| Crystal | Symmetry | Theory | Result |
|---|---|---|---|
| In5Se7 | R-3, No. 148 | r²SCAN+rVV10 | volume of the unit cell (hexagonal axes) 2758 Å³; number of atoms in the cell 108; volume per atom 25.54 Å³ |
| GaInS | P-3m1, No. 164 | r²SCAN+rVV10 | volume of the unit cell 141.1 Å³; number of atoms in the cell 6 |
| BiPb2NbO6 | Pmm2 | DFT (r2SCAN) | volume of the unit cell 169.5 Å³; number of formula units Z 1 |
| Tm2Te5O13 | P-1 | r²SCAN+rVV10 | volume of the unit cell (Z = 2) 586.8 Å³ |
| Cd2BiRb3O6 | C2/m, No. 12 | DFT (r2SCAN) | volume of the unit cell (24 atoms) 392.4 Å³; volume per atom 16.35 Å³ |
| RbN2 | Immm, No. 71 | DFT (r2SCAN) | volume of the unit cell 130.2 Å³; number of atoms in the cell 6; volume per atom 21.70 Å³ |
| AlIn5N6 | P3m1, No. 156 | PET-MAD-S 1.6 (machine-learned potential) | volume of the unit cell 176.1 Å³; number of formula units Z 1; volume per atom 14.67 Å³ |
| FeGaCu2Te4 | I-4, No. 82 | DFT (LDA) | volume of the unit cell (16 atoms) 397.1 Å³; volume per atom 24.82 Å³ |
| rutile HfO2 | P42/mnm | hybrid DFT (HSE06) | volume of the unit cell 74.23 Å³; number of formula units Z 2 |
| TaW2Mo | C2/m | hybrid DFT (HSE06) | volume of the unit cell (Z = 2) 129.2 Å³ |
| ordered Mg0.5Cd0.5Se | I41/amd, No. 141 | PET-OMAD-S (machine-learned potential) | volume of the unit cell (16 atoms) 342.6 Å³ |
| NpCaRa2O6 | C2/m, No. 12 | r²SCAN+U | volume of the unit cell (20 atoms) 334.8 Å³ |